RhSCl in F-43m, temperature: 300 / r²SCAN / 4-phonon to total scattering rate ratio for heat-carrying modes (phonon BTE, r2SCAN, 300 K): 3 % / phonon mean free path at 50% cumulative lattice thermal conductivity at 300 K (BTE, r2SCAN): 93.7 nm
Sr3Ir2O9 in C2 / r²SCAN+rVV10 / volumetric mass density: 7.50 g/cc / cohesive energy per atom: 5.28 eV/atom